DFT results

Within EAM (force field), PtCu in Pmma (remark: doubtful: it relaxed to a cell whose proportions differ from the given one's by over 8%) is found to have a cell volume (4 atoms) of 50.85 Å³. GeInSbSe in P3m1 was studied in r2SCAN+rVV10, where its unit cell volume equals 118.6 Å³, its number of formula units Z equals 1 and its volume per atom equals 29.66 Å³. Within r2SCAN+rVV10, Rb4PdSbCl12 in P4/mmm is found to have a unit cell volume of 487.6 Å³, a number of formula units Z of 1 and a volume per atom of 27.09 Å³. Within PET-OMat-S (machine-learned potential), Hg3SeTe2 in Imm2 is found to have a unit cell volume of 417.9 Å³, a number of formula units Z of 2 and a volume per atom of 34.82 Å³. FeCoNi2Pt4 in I4/mmm was studied in r2SCAN, where its cell volume V equals 214.7 Å³ and its number of formula units Z equals 2. Mg2HgZnTe4 in Pmm2 was studied in PBEsol, where its unit-cell volume equals 257.5 Å³ and its number of atoms in the cell equals 8. Ca3V2O8 in C2/m was studied in r2SCAN, where its volume of the unit cell equals 336.4 Å³ and its number of formula units Z equals 2. BiIO4 in C2221 was studied in r2SCAN+rVV10, where its unit cell volume equals 363.8 Å³, its number of formula units Z equals 4 and its volume per atom equals 15.16 Å³. Within r2SCAN, HfZrMn4 in P63mc is found to have a cell volume of 194.6 Å³ and a number of atoms in the cell of 12. rock-salt TaS was studied in r2SCAN, where its unit cell volume (8 atoms) equals 125.6 Å³. Within MS1, Ba3FeSn2O9 in P-3m1 is found to have a cell volume (15 atoms) of 205.3 Å³ and a volume per atom of 13.69 Å³. 2H-Ag was studied in r2SCAN, where its cell volume V (2 atoms) equals 34.74 Å³.